Calculated properties

compound, symmetry, method, result
Sn2GeSiO8, No. 82, DFT (PBEsol), unit cell volume (24 atoms) 242.1 Å³
KTi2CO2, No. 194, r2SCAN meta-GGA, unit cell volume 138.2 Å³; number of formula units Z 2
Mn3Ni5Be8 intermetallic, No. 139, r2SCAN+rVV10, unit cell volume (Z = 2) 293.8 Å³
Li2TaNbO6, R3, PET-OMat-S+D3(BJ) (machine-learned potential), unit cell volume (hexagonal axes) 318.8 Å³; number of formula units Z 3; volume per atom 10.63 Å³
Pb2SiS4, No. 11, HSE06 hybrid DFT, unit cell volume (Z = 2) 353.2 Å³
RuCoAl2 intermetallic, No. 225, r2SCAN meta-GGA, unit cell volume (16 atoms) 198.5 Å³; volume per atom 12.41 Å³
SnGe4Te5, No. 160, PET-OMat-S (machine-learned potential), "unit cell volume (hexagonal axes, 30 atoms) 879.7 Å³"
zirconium vanadium arsenide ZrV4As2, No. 136, DFT (PBEsol), unit cell volume 209.7 Å³; number of atoms in the cell 14; volume per atom 14.98 Å³
silver tantalum selenide AgTaSe2, No. 194, r2SCAN+rVV10, unit cell volume (8 atoms) 169.4 Å³; volume per atom 21.18 Å³
Na3Ba2CaP2As, No. 38, DFT (PBEsol), unit cell volume (Z = 2) 471.6 Å³; volume per atom 26.20 Å³
gallium aluminum chromium oxide GaAlCr2O6, No. 146, r2SCAN+U, unit cell volume (hexagonal axes) 283.2 Å³; number of atoms in the cell 30
Ti4Rh4Sb3As, No. 215, HSE06 hybrid DFT, unit cell volume 217.1 Å³; number of formula units Z 1